| Formula | Space group | System | Functional | Remark | Result |
|---|---|---|---|---|---|
| V5AlC2 | Immm | - | r2SCAN | - | V-3d N(EF) per eV per V atom 0.67; Al-3p N(EF) per eV per Al atom 0.10; C-2p N(EF) per eV per C atom 0.059 |
| amorphous B–Si–O–N (19 at.% B, 19 at.% Si, 52.7 at.% O and 9.3 at.% N) | - | - | r²SCAN+rVV10 | a learned potential made the glass; the cells have voids | average BEC of B 2.19 e; average BEC of N -1.91 e; average BEC of O -1.63 e; average BEC of Si 3.26 e |
| orthorhombic TiSi(001) with a cubic NiAl(110) overlayer | - | - | r²SCAN+rVV10 | - | interfacial work of separation 2.84 J/m^2; closest atomic contact across the interface 2.22 Å; contact potential 0.956 eV |
| InCuMg | P-62m | - | r2SCAN | - | shear modulus 33.3 GPa; E 86.4 GPa; Poisson's ratio 0.30; density ρ 6.20 g/cm^3; B 69.7 GPa; universal anisotropy index A^U 0.49 |
| AlLaBa2S5 | Cmc21 | temperature: 300 K | r²SCAN+rVV10 | - | ω at 50% κph accumulation 41 cm^-1; ω at 90% κph accumulation 127 cm^-1 |
| ZrSe3 | P21/m | point defect v_{Zr}, in the growth limit that most favours this defect | r²SCAN+rVV10 with HSE06 band edges | - | formation energy (charge -1, Fermi level at VBM) 3.39 eV; formation energy (charge -2, Fermi level at VBM) 4.06 eV; formation energy (charge -3, Fermi level at VBM) 5.38 eV; formation energy (charge -4, Fermi level at VBM) 7.13 eV |
| Sn2Ti6N | Fm-3m | - | r2SCAN | - | interband part of Im ε(ω) at a photon energy of 0.5 eV 67; interband part of Im ε(ω) at a photon energy of 0.75 eV 47; interband part of Im ε(ω) at a photon energy of 1 eV 53; interband part of Im ε(ω) at a photon energy of 1.25 eV 28; interband part of Im ε(ω) at a photon energy of 1.5 eV 22; interband part of Im ε(ω) at a photon energy of 2 eV 21 |
| CuLaGe2Si | I4mm | - | PBEsol | - | D(E) averaged from about 0.2 eV below to about 0.2 eV above EF 0.348 states/eV per atom; orientationally averaged unscreened plasma frequency 5.679 eV; in-plane Drude plasma frequency 6.636 eV; Drude plasma energy ħω_p along the c axis 2.945 eV; directionally averaged resistivity–mean free path product 13.47 10⁻¹⁶ Ω m²; in-plane ρ0 × λ (⊥ c) 10.09 10⁻¹⁶ Ω m² |
| Cd2SeTe | R-3m | - | PBEsol | without LO-TO splitting | highest Γ-point phonon frequency 148 cm^-1 |
| Pt19Ti13N6 | Pm-3m | - | PBEsol | - | density ρ 14.49 g/cm^3; electronic DOS g(EF) 0.73 per eV per atom |
| MoWSe4 | P-6m2 | point defect v_{W} | r²SCAN+rVV10 with HSE06 band edges | further charges may be stable | (0/+) thermodynamic transition level above the valence band edge 0.05 eV; (0/+) thermodynamic transition level below the conduction band edge 1.37 eV; (-/0) thermodynamic transition level above the valence band edge 0.59 eV; (-/0) thermodynamic transition level below the conduction band edge 0.83 eV; (2-/-) thermodynamic transition level above the valence band edge 1.03 eV; (2-/-) thermodynamic transition level below the conduction band edge 0.39 eV |
| Al12Ru3Fe | Amm2 | - | HSE06 | - | density ρ 4.269 g/cm^3; average nearest-neighbor distance 2.403 Å; cell length a 6.478 Å; length of lattice vector b 9.062 Å; cell parameter along the c axis 9.050 Å; avg. distance from Fe to its 9 NNs 2.457 Å |
| CoTcTiGe | F-43m | - | HSE06 | - | computed smallest direct band-gap energy Eg,dir 0.89 eV; computed Eg (with SOC) 0.87 eV; computed spin-orbit-corrected direct band-gap energy 0.87 eV |
| C12H12CaN2O8 | P21/c | point defect v_{C}, 4e site (0.28, 0.58, 0.06) | r²SCAN+rVV10 with HSE06 band edges | - | number of singly occupied orbitals in the +1 charge state 1; number of singly occupied orbitals in the 0 charge state 0.00; number of singly occupied orbitals in the -1 charge state 1 |
| C12H22N2O2S2 | P-1 | - | r²SCAN+rVV10 | - | 1D u_rms(C) at 298 K 0.160 Å; 1D u_rms(H) at 298 K 0.229 Å; 1D u_rms(O) at 298 K 0.191 Å; 1D u_rms(N) at 298 K 0.156 Å; 1D u_rms(S) at 298 K 0.188 Å |
| InCaLi2 | Fm-3m | - | r2SCAN | - | Ca-3d N(EF) per eV per Ca atom 0.87; In-5s N(EF) per eV per In atom 0.014; In-5p N(EF) per eV per In atom 1.51 |
| MgCd2Se2S | Cmc21 | (110) surface, ending in MgCdSeS over CdSe, from the bulk band edges | r²SCAN+rVV10 | - | CBM depth below vacuum 4.25 eV |
| Zr2InC MAX phase | P63/mmc | - | r2SCAN | - | plasma energy ħω_p 3.8 eV; Fermi velocity vF (rms) 0.63 ×10⁶ m/s; logarithmic average phonon frequency ω_log 22 meV; α²F(ω)/ω-weighted RMS phonon energy 32 meV; λ⟨ω²⟩ 180 meV²; phonon energy at which the cumulative electron-phonon coupling λ(ω) reaches half its total 22 meV |
| ZnCd4Se5 | R3m | temperature: 300 K | r²SCAN+rVV10 | - | 50% thermal conductivity accumulation frequency at 100 nm grain size 38 cm^-1; 90% thermal conductivity accumulation frequency at 100 nm grain size 102 cm^-1 |
| GaAs | F-43m | Ag migration by the interstitial mechanism, zinc-blende, charge +1 | HSE06 | - | migration barrier for 3D diffusion 0.33 eV |
| kyanite-type Al2GeO5 | P-1 | Cl on O's site, site 2i at 0.05 0.29 0.06, in the growth that favours it most | r²SCAN with HSE06 band edges | - | defect formation energy E^f for a mid-gap Fermi level 2.62 eV |
| ZnCa2As2 | Cmc21 | - | r2SCAN | signs depend on the cell's orientation | linear electrooptic coefficient r33 (ionic term) -0.36 pm/V; linear electrooptic coefficient r23 (ionic term) 0.49 pm/V; linear electrooptic coefficient r51 (ionic term) -0.10 pm/V; linear electrooptic coefficient r13 (ionic term) 0.37 pm/V; linear electrooptic coefficient r42 (ionic term) -0.38 pm/V |
| Bi2CrO6 | Aea2 | - | r2SCAN | - | elastic stiffness C11 55.0 GPa; elastic stiffness C12 15.3 GPa; elastic stiffness C13 -22.2 GPa; elastic stiffness C22 123 GPa; elastic stiffness C23 23.2 GPa; elastic stiffness C33 88.8 GPa |
| HfTiN2 | I41/amd | - | r2SCAN | - | CIELAB lightness L* 87; CIELAB red-green coordinate a* 2; b* 37; CIELAB chroma C* 37 |
| Ga2Ag2SeSTe2 | C2 | (001) biaxial strain, ε = -0.5% | MACE-MPA-0 (machine-learned potential) | - | min. optical phonon freq. at Γ (imag. as negative) 24.15 cm^-1 |
| B2Br3I3 | Pm | at a pressure of 8 GPa | HSE06+D3 | - | computed Eg (direct) 3.053 eV |
| MgAcCsTe3 | P21/m | - | r²SCAN+rVV10 | - | energy above the convex hull 40 meV/atom; atomization energy per atom 3.83 eV per atom; density ρ 4.87 g/cm^3; DFT+SOC formation energy -1.497 eV per atom |
| MnZn3S4 | Pmn21 | - | r2SCAN | - | distance between the nearest zinc and sulfur atoms 2.32 Å; distance between the nearest manganese and sulfur atoms 2.38 Å |
| Bi2Ge2S5 | P-3m1 | - | r²SCAN + SOC | The undoped crystal's own electrons and holes change the coefficient by 10 μV/K or more up to 10¹⁹ per cm³ at 600 K and up to 10²⁰ at 900 K, and the second set's often at heavier doping and lower temperature too. Those values hang on the gap, and on giving electrons and holes the same relaxation time. r2SCAN usually makes a gap too narrow. HSE06 gives these bands a gap of 0.62 eV | 600 K thermoelectric power (TEP) without doping 99 uV/K; 900 K thermoelectric power (TEP) without doping 54 uV/K |
| GeAs | R3m | temperature: 600 K | r²SCAN+rVV10 | - | force from third-order IFCs as % of that from second-order IFCs at classical thermal displacements 21; percentage share of four-phonon interactions in the scattering of heat-conducting phonons 17; wave-like tunneling share of κL in percent 0.00 |
| RuMo7P16O56 | P-1 | - | r²SCAN+U | - | shear modulus 48 GPa; E 115 GPa |
| C18H16 | P21/c | - | r²SCAN+rVV10 | - | energy above the convex hull 141 meV/atom; atomization energy per atom 5.19 eV per atom; density ρ 1.32 g/cm^3 |